DFT results

Q: What does r²SCAN give for V2O5 in Cc?
A: The bulk modulus B_0 is 33 GPa.
Experiment gives V2O5 (Pmmn) a bulk modulus of 50 GPa.

Task: estimate the r²SCAN result for Al₂₀Ga₄Fe₇ in Pm3̄, No. 200.
Answer: bulk modulus B_0 135 GPa

Q: What does r²SCAN give for Ga₅Zn₃Ba₄ in P6̄m2, No. 187?
A: The bulk modulus B_0 is 38 GPa.

Task: estimate the PBEsol result for BeIrB₃ in Pmn2₁, No. 31.
Answer: bulk modulus B_0 288 GPa

Q: What does r²SCAN give for Rh₂TiScSbTe in P4̄m2, No. 115?
A: The bulk modulus B_0 is 135 GPa.

Task: estimate the r²SCAN result for AlCo₂Tm₂ in Immm, No. 71.
Answer: bulk modulus B_0 93 GPa

Q: What does r2SCAN+rVV10 give for GaBiO₃ in R3̄, No. 148?
A: The bulk modulus B_0 is 51 GPa.

Task: estimate the r²SCAN result for Zn₂Ag₃Sr₂ in C2/m, No. 12.
Answer: bulk modulus B_0 46 GPa

Task: estimate the r²SCAN result for ordered NbW₀.₅Mo₀.₅ in P4/mmm, No. 123.
Answer: bulk modulus B_0 236 GPa

Task: estimate the PET-OMAD-S (machine-learned potential) result for AuAg₇Ge₂Sb in Cm, No. 8.
Answer: bulk modulus B_0 97 GPa

Q: What does r²SCAN give for FeSr₆N₅ in P6₃/mcm, No. 193?
A: The bulk modulus B_0 is 68 GPa.

Q: What does r²SCAN give for YO₂H in P2₁/m, No. 11?
A: The bulk modulus B_0 is 116 GPa.

Task: estimate the r²SCAN result for ordered LaIn₀.₅Ga₂Al₁.₅ in P4̄m2, No. 115.
Answer: bulk modulus B_0 69 GPa

Q: What does r²SCAN give for Mn(BH4)2 in I41/acd?
A: The bulk modulus B_0 is 31 GPa.

Task: estimate the r2SCAN+rVV10 result for Bi₂Ba₂O₂S₃ in C2/m, No. 12.
Answer: bulk modulus B_0 48 GPa

Q: What does PBEsol give for TcCsRb₂O₄ in I4̄, No. 82?
A: The bulk modulus B_0 is 27 GPa.

Task: estimate the r²SCAN result for Ir₆FeCr in P4/mmm, No. 123.
Answer: bulk modulus B_0 306 GPa

Q: What does rev-vdW-DF2 give for Pt₃Ta in Pm3̄m, No. 221?
A: The bulk modulus B_0 is 275 GPa.

Q: What does r²SCAN give for CoGaSn in Pnma?
A: The bulk modulus B_0 is 96 GPa.

Task: estimate the r²SCAN result for YCoSi3 in I4mm.
Answer: bulk modulus B_0 132 GPa

Task: estimate the r²SCAN result for IrGe in Pnma, No. 62.
Answer: bulk modulus B_0 185 GPa

Q: What does r²SCAN give for InIr₂Sc₃ in P4/mmm, No. 123?
A: The bulk modulus B_0 is 113 GPa.

Q: What does r²SCAN give for InZn₂AgTe₄ in I4̄, No. 82?
A: The bulk modulus B_0 is 46 GPa.

Q: What does r2SCAN+rVV10 give for NbSi in Cmcm, No. 63?
A: The bulk modulus B_0 is 200 GPa.